{"compound": "Pd6As2Se11", "space_group": "P1", "method": "r2SCAN", "unit cell volume [Å³]": 475.6, "number of atoms in the cell": 19}
{"compound": "C14H18Ag2Cl4N2", "space_group": "C2/m", "method": "HSE06+D3", "unit cell volume [Å³]": 923.5, "number of formula units Z": 2, "volume per atom [Å³]": 11.54}
{"compound": "GdCoF6 (gadolinium cobalt fluoride)", "space_group": "R-3", "method": "r2SCAN", "unit cell volume (hexagonal axes) [Å³]": 327.8, "number of formula units Z": 3}
{"compound": "CaMg2Bi2 intermetallic", "space_group": "R-3m", "method": "HSE06+D3", "unit cell volume (hexagonal axes) [Å³]": 435.8, "number of atoms in the cell": 15}
{"compound": "Ag(NH3)Br", "space_group": "P21/m", "method": "r²SCAN+D4", "unit cell volume [Å³]": 163.1, "number of formula units Z": 2, "volume per atom [Å³]": 13.59}
{"compound": "Ti2RuSi2", "space_group": "C2/m", "method": "r2SCAN", "unit cell volume [Å³]": 146.6, "number of atoms in the cell": 10}
{"compound": "Cs3As2I9", "space_group": "P-3m1", "method": "r²SCAN+rVV10", "unit cell volume (14 atoms) [Å³]": 581.3}
{"compound": "Ga2SnTe (gallium tin telluride)", "space_group": "I-42d", "method": "PBEsol", "unit cell volume [Å³]": 473.4, "number of formula units Z": 4}
{"compound": "AlTi3N5 (aluminum titanium nitride)", "space_group": "Pbam", "method": "r2SCAN", "unit cell volume [Å³]": 343.1, "number of atoms in the cell": 36}
{"compound": "AlTaRuCo5 intermetallic", "space_group": "Pmm2", "method": "PBEsol", "unit cell volume (Z = 1) [Å³]": 93.06}
{"compound": "Hf5Pt3Si8", "space_group": "Pm", "method": "r2SCAN", "unit cell volume [Å³]": 261.1, "number of atoms in the cell": 16}
{"compound": "Y2In2AlN5 (yttrium indium aluminum nitride)", "space_group": "R-3m", "method": "HISS", "unit cell volume (hexagonal axes) [Å³]": 367.4, "number of formula units Z": 3}
{"compound": "Sr2CoPt3Si4 (strontium cobalt platinum silicide)", "space_group": "P-4m2", "method": "PBEsol", "unit cell volume (10 atoms) [Å³]": 174.6}
{"compound": "NaLi3MoO5 (sodium lithium molybdenum oxide)", "space_group": "Cc", "method": "r²SCAN+rVV10", "unit cell volume (Z = 4) [Å³]": 393.2}
{"compound": "Ru3RhCo5 intermetallic", "space_group": "Fmm2", "method": "r2SCAN", "unit cell volume (36 atoms) [Å³]": 443.3}
{"compound": "Cd6S3Se2Te", "space_group": "Cm", "method": "Stillinger-Weber (force field)", "unit cell volume [Å³]": 651.9, "number of atoms in the cell": 24, "volume per atom [Å³]": 27.16}
{"compound": "scandium digermanide", "space_group": "Cmcm", "method": "HSE06", "unit cell volume (Z = 4) [Å³]": 219.1}
{"compound": "CrB2O3F2", "space_group": "Cmc21", "method": "r²SCAN+rVV10", "unit cell volume [Å³]": 308.5, "number of atoms in the cell": 32, "volume per atom [Å³]": 9.640}
{"compound": "N", "space_group": "P63/mmc", "method": "rev-vdW-DF2", "remark": "doubtful: two programs disagree under rev-vdW-DF2", "unit cell volume (4 atoms) [Å³]": 87.78, "volume per atom [Å³]": 21.95}
{"compound": "B20 PtAl", "space_group": "P213", "method": "PBE", "unit cell volume (Z = 4) [Å³]": 119.2}
{"compound": "fcc elemental iron", "space_group": "Fm-3m", "method": "PET-OMat-S (machine-learned potential)", "remark": "not the ground state", "unit cell volume (4 atoms) [Å³]": 41.33}
{"compound": "Sc2Si (scandium silicide)", "space_group": "P2/c", "method": "r2SCAN", "unit cell volume [Å³]": 1586, "number of atoms in the cell": 78, "volume per atom [Å³]": 20.33}
{"compound": "MoCSi", "space_group": "I4mm", "method": "r2SCAN", "unit cell volume (Z = 2) [Å³]": 75.19}
{"compound": "Zn2Hg2SSe3", "space_group": "P3m1", "method": "MACE-MPA-0 (machine-learned potential)", "unit cell volume (8 atoms) [Å³]": 209.8}
{"compound": "TiNbO4 (titanium niobium oxide)", "space_group": "Cmmm", "method": "PBEsol", "unit cell volume (Z = 2) [Å³]": 132.1}
{"compound": "La15AuO24", "space_group": "P-1", "method": "r2SCAN", "unit cell volume [Å³]": 726.0, "number of formula units Z": 1}
{"compound": "AgLiH4N2", "space_group": "Fdd2", "method": "PET-MAD-S 1.6 (machine-learned potential)", "remark": "doubtful: it relaxed to a cell whose proportions differ from the given one's by over 8%", "unit cell volume (64 atoms) [Å³]": 860.7}
{"compound": "In2PAs", "space_group": "F-43m", "method": "PBEsol", "unit cell volume [Å³]": 1704, "number of atoms in the cell": 64, "volume per atom [Å³]": 26.63}
{"compound": "AgLi2Sb (silver lithium antimonide)", "space_group": "Fm-3m", "method": "MACE-MPA-0 (machine-learned potential)", "unit cell volume [Å³]": 281.4, "number of formula units Z": 4}
{"compound": "GdScO3", "space_group": "R-3", "method": "r2SCAN", "unit cell volume (hexagonal axes, 30 atoms) [Å³]": 401.1}
{"compound": "La2Rh2Au", "space_group": "P2/m", "method": "r2SCAN", "unit cell volume [Å³]": 115.0, "number of atoms in the cell": 5}
{"compound": "CdSnAsP", "space_group": "I212121", "method": "SevenNet-0 (machine-learned potential)", "unit cell volume [Å³]": 441.0, "number of atoms in the cell": 16}